Bi2In4SbSe (space group I-42m) / GGA-PBEsol / cell volume V 576.2 Å³ / number of atoms in the cell 16 / volume per atom 36.01 Å³
potassium barium vanadium oxide KBaVO4 (space group Pnma) / r²SCAN / volume of the unit cell (Z = 4) 475.2 Å³ / volume per atom 16.97 Å³
Ge3TeI2Br2 (space group Cm) / r2SCAN+rVV10 / volume of the conventional unit cell (16 atoms) 502.6 Å³
KLiSTe4 (space group I-4) / r²SCAN / cell volume (Z = 2) 514.0 Å³